Calculated properties

Ge3As2Se6 [R-3m] | r²SCAN+rVV10 | conventional cell volume (hexagonal axes, Z = 3): 739.5 Å³
BiSc3(BO3)4 [R32, #155] | r²SCAN | cell volume (hexagonal axes): 659.4 Å³ | number of formula units Z: 3 | volume per atom: 10.99 Å³
InSiSe3 [R-3, #148] | r²SCAN+rVV10 | volume of the conventional unit cell (hexagonal axes, 30 atoms): 748.8 Å³
MnP2SnS6 [C2, #5] | rev-vdW-DF2 | volume of the unit cell (Z = 2): 447.2 Å³ | volume per atom: 22.36 Å³